crystal & space group & system & method & acceptor ionization energy (0/−1) [eV] & E$_{c}$ − ε(0/−1) [eV] \\
\hline
Cd$_{3}$BeTe$_{4}$ & P$\bar{4}$3m & Li replacing Be & DFT-HSE06 & 0.13 & 1.97 \\